First-principles data

formula & symmetry & system & method & remark & result & measured \\
\hline
CuSrO6I & P-31m, trigonal & - & PBEsol+DMFT & - & Sommerfeld constant 19.953 mJ/(mol K²) & - \\
CuLaAsP & I4/mmm, tetragonal & - & r2SCAN & - & energy above hull (E_hull) 0.0 meV atom⁻¹; cohesive energy (E_coh) 4.55 eV per atom; N(EF) 0.19 per eV per atom; Sommerfeld parameter γ from the bare DOS at EF 1.84 mJ/(mol K²); calculated density 6.46 g/cc & - \\
amorphous (Bi2O3)0.305(Ta2O5)0.258(HfO2)0.438 & - & - & r2SCAN+rVV10 & a learned potential made the glass & vibrational contribution to the entropy at 300 K 2.81 k_B per atom; zero-point energy 62.7 meV atom⁻¹ & - \\
WFe2Ni & P4/mmm & +1.6% biaxial strain in the (001) plane & PBEsol+DMFT & - & Sommerfeld constant 15.276 mJ/(mol K²) & - \\
AlNi9Ta2 & P4/mmm, tetragonal & - & r2SCAN & - & energy above hull (E_hull) 44 meV atom⁻¹; cohesive energy (E_coh) 5.46 eV per atom; N(EF) 0.62 per eV per atom; Sommerfeld parameter γ from the bare DOS at EF 17.5 mJ/(mol K²); calculated density 10.86 g/cc; ΔHf (incl. SOC) -0.351 eV per atom & - \\
Cs2RbPa2O7 & I4/mmm & - & r2SCAN & - & energy above hull (E_hull) 31 meV atom⁻¹; cohesive energy (E_coh) 5.83 eV per atom; N(EF) 0.47 per eV per atom; Sommerfeld parameter γ from the bare DOS at EF 13.3 mJ/(mol K²); calculated density 6.61 g/cc; ΔHf (incl. SOC) -2.978 eV per atom & - \\
Y3Si6N11 & P4bm, tetragonal & - & r2SCAN & - & CV,m at 50 K 30 J/(mol K); CV,m at 100 K 100 J/(mol K); CV,m at 200 K 220 J/(mol K); CV,m at 298 K 306 J/(mol K); CV,m at 600 K 426 J/(mol K); CV,m at 1000 K 470 J/(mol K) & - \\
La9Co2Sn3 & P-3m1 & - & r2SCAN & - & energy above hull (E_hull) 28 meV atom⁻¹; cohesive energy (E_coh) 4.39 eV per atom; N(EF) 0.74 per eV per atom; Sommerfeld parameter γ from the bare DOS at EF 24.4 mJ/(mol K²); calculated density 6.70 g/cc; ΔHf (incl. SOC) -0.488 eV per atom & - \\
amorphous (Al2O3)0.299(HfO2)0.416(SiO2)0.286 & - & - & r2SCAN+rVV10 & a learned potential made the glass & vibrational contribution to the entropy at 300 K 1.90 k_B per atom; zero-point energy 86.0 meV atom⁻¹ & - \\
bismuth sesquioxide (Bi2O3) & Fd-3m, cubic & - & r2SCAN+rVV10, harmonic & - & band-edge frequency ratio f_upper/f_lower of the first phononic bandgap calculated with r2SCAN (1 if no gap exists) 1.15; vibrational zero-point energy at the r²SCAN level 50.1 meV atom⁻¹; phonon entropy at 298 K calculated with r2SCAN 143.0 J/(mol K) & Bi2O3 (P21/c): standard entropy = 151.5 J/(mol K) (298.15 K) \\
Mg2NbCo5B2 & P4/mbm & - & r2SCAN & - & energy above hull (E_hull) 138 meV atom⁻¹; cohesive energy (E_coh) 4.70 eV per atom; N(EF) 0.30 per eV per atom; Sommerfeld parameter γ from the bare DOS at EF 7.0 mJ/(mol K²); calculated density 6.81 g/cc & - \\
V9GaGeSi & Pmm2 & - & r2SCAN & - & energy above hull (E_hull) 19 meV atom⁻¹; cohesive energy (E_coh) 4.82 eV per atom; N(EF) 1.13 per eV per atom; Sommerfeld parameter γ from the bare DOS at EF 31.9 mJ/(mol K²); calculated density 6.61 g/cc & - \\